Simulation summary

| compound | space group | functional | result |
|---|---|---|---|
| NiP2 | Pnnm, orthorhombic | r²SCAN | unscreened plasma energy of free electrons 2.63 eV; least unscreened plasma energy over polarisations 2.41 eV; lowest plasmon 22.07 eV; sunlight absorbed by an opaque piece 47 %; daylight through a 10 nm film 15 %; width of hyperbolic range 0.00 eV |
| YNb4N6 | Cmcm | r²SCAN | unscreened plasma energy of free electrons 2.76 eV; least unscreened plasma energy over polarisations 1.19 eV; lowest plasmon 14.68 eV; plasmonic quality −ε1/ε2 at 633 nm 0.12; sunlight absorbed by an opaque piece 48 %; daylight through a 10 nm film 34 % |